Computed values

Formula, Symmetry, Case, Method, Result
NdCoC2, Cc, -, r2SCAN meta-GGA, single-crystal elastic constant C44 73.5 GPa; single-crystal elastic constant C55 71.9 GPa; single-crystal elastic constant C66 97.0 GPa; single-crystal elastic constant C15 1.3 GPa; single-crystal elastic constant C25 1.1 GPa; single-crystal elastic constant C35 2.1 GPa
U(PO4)Cl, Cmcm, -, r²SCAN+U and HSE06, ion-clamped dielectric constant 3.53; ionic part of the relative permittivity 9.84; refraction index 1.88; n_max − n_min 0.203; reflectivity below the band gap 0.093; electronic polarisability 11.9 Å³ per formula unit
SrPb2Bi, P4/mmm, "biaxial ε∥ = -0.8%, (110) plane", PET-OMat-S (machine-learned potential), average volume per atom 32.5 Å^3/atom
LiSr3RuO6(01-12) surface, R-3c, "outermost layer a half layer of LiSr, subsurface O, from the bulk band edges", r2SCAN meta-GGA, E_vac − E_CBM 1.46 eV